Computed values

Crystal & Space group & Method & Conductivity-to-relaxation-time ratio (undoped, a direction, 900 K) [×10¹⁸ per Ω m s] & Undoped electrical conductivity over relaxation time along the c axis at 900 K [×10¹⁸ per Ω m s] \\
\hline
Cd2SeS & I-42d & HSE06 with spin–orbit coupling & 0.00011 & 0.00011 \\